Cu2AuAlS4 [I-42m] by DFT-r2SCAN => resistivity times mean free path along worst axis 21.5 ×10⁻¹⁶ Ω m², spin polarisation of current 0.0 %
SrAgP [P63/mmc], Cd on Ag's site, in the growth that favours it most by r2SCAN with HSE06 band edges => formation energy with Fermi level in mid gap 0.89 eV
K3TlMn2Br8 [P-3m1] by r2SCAN+U+rVV10 => energy above hull 126 meV/atom, density 3.44 g/cm³, formation energy with spin-orbit coupling -1.401 eV/atom
MgTaI4 [R-3m] by rVV10 => calculated band gap 0.00 eV
C12H14Br2I4N2Pb [No. 14] by r2SCAN shifted to the HSE06 gap + SOC => calculated onset above band gap 0.00 eV, onset of direct absorption at 10 per μm 2.91 eV, direct absorption at 589 nm 0.00 per μm, efficiency of an ideal solar cell 0.5 μm thick by direct absorption 18.7 %
MnGe2O6 [No. 136] by DFT-HSE06 => calculated band gap 2.54 eV
barium digermanate [No. 64] by DFT-r2SCAN => formation energy -2.24 eV/atom
Tl2Se5 [No. 12] by DFT-r2SCAN => formation energy -0.20 eV/atom
Cu2Ga2Te3S [No. 5], at 300 K by r2SCAN+rVV10 => cubic forces at classical thermal displacements percent of harmonic 21, four phonon percent of heat carrying phonons scattering 14, tunnelling percent of conductivity 1
SrC3 [No. 58] by r2SCAN+rVV10 => volume 14.0 Å³/atom
AlPSe [No. 12] by r2SCAN+rVV10 => field gradient Vzz (Se) 1.02 ×10²¹ V/m², field gradient's asymmetry (Se) 0.09
AgIn2SbO6 [R3] by DFT-r2SCAN => elastic constant (C15) 4.1 GPa
Mg2Al2S3Te2 [P-3m1] by rVV10 => elastic constant C13 14.23 GPa, elastic constant C33 57.93 GPa, elastic constant C44 12.77 GPa, Poisson's ratio (Hill average) 0.271
Ti5B2Se [I4/mcm] by DFT-r2SCAN => plasma frequency 2.01 eV, rms Fermi velocity 1.76 ×10⁵ m/s, resistivity times mean free path 24.0 ×10⁻¹⁶ Ω m², lowest plasma frequency 1.74 eV, highest plasma frequency 2.13 eV, resistivity times mean free path along best axis 21.7 ×10⁻¹⁶ Ω m²
Na2O [Fm-3m] by DFT-r2SCAN => lattice constant a 5.482 Å [measured: a = 5.56 Å (fcc, 298 K)]
ZrIn2Si [No. 139] by SCAN+rVV10 => volume 19.8 Å³/atom
RbPbAu3Si2Te6 [No. 149] by r2SCAN+rVV10 => volume 32.7 Å³/atom
KBiN2 [Fd-3m] by PET-OMAD-S (machine-learned potential) => lowest optical phonon at the zone centre (negative if imaginary) -234.7 cm⁻¹
amorphous Si56Al29B15 oxynitride with 50% N by DFT-r2SCAN (remark: a learned potential made the glass) => static dielectric constant 7.334
RbInSnBr6 [P312] by vdW-DF2 => electron effective mass 0.92 m_e
LaAg2Al [P63/mmc] by DFT-r2SCAN => field gradient Vzz (Al) 1.03 ×10²¹ V/m², field gradient's asymmetry (Al) 0.00, quadrupole coupling size (Al) 3.64 MHz, highest NQR line (Al) 1.09 MHz
Na2BeF4 [P21/c] by DFT-r2SCAN => rms displacement at 298 K (Na, a) 0.117 Å, rms displacement at 298 K (Na, b) 0.124 Å, rms displacement at 298 K (Na, c) 0.124 Å, rms displacement at 298 K (Be, a) 0.108 Å, rms displacement at 298 K (Be, b) 0.108 Å, rms displacement at 298 K (Be, c) 0.110 Å
MgNiSi [P4/nmm], (100) surface, 3.8 Å film by PBEsol+DMFT => largest lasting moment of a d shell in the paramagnet 0.040 μB, largest instantaneous moment of a d shell 0.935 μB, mass enhancement of the quasiparticles 1.089
MnPSe3 [R-3], at 600 K by r2SCAN+rVV10 => median speed (heat carriers along the best direction) 1.9 km/s, median lifetime (heat carriers along the best direction) 5.6 ps
MnNi5 [P4/mmm] by DFT-r2SCAN => field gradient Vzz (Mn) -2.19 ×10²¹ V/m², field gradient's asymmetry (Mn) 0.00, quadrupole coupling size (Mn) 17.5 MHz, highest NQR line (Mn) 5.25 MHz
MgMn6SiO12 [No. 142] by r2SCAN+U => volume 10.4 Å³/atom
Sn2TeSe4S2 [No. 5] by rVV10 => lowest optical phonon at the zone centre (negative if imaginary) 50.61 cm⁻¹
Mg3Au8 [No. 12] by DFT-r2SCAN => states at Fermi level with spin-orbit coupling 0.26 per eV per atom
TaWGeSi3 [No. 99], -0.8% biaxial strain in the (100) plane by DFT-HSE06 => calculated band gap 0.00 eV
LaCo5Ge3 [No. 63] by DFT-r2SCAN => states at the Fermi level per eV per atom of its element (La 5d) 0.30, states at the Fermi level per eV per atom of its element (La 4f) 0.050, states at the Fermi level per eV per atom of its element (Co 3d) 0.46, states at the Fermi level per eV per atom of its element (Ge 4s) 0.021, states at the Fermi level per eV per atom of its element (Ge 4p) 0.14
titanium oxynitrate [No. 36] by r2SCAN+rVV10 => magnetic moment 0.00 μB/atom
silver(I) tellurite [No. 14] by r2SCANh => calculated band gap 2.94 eV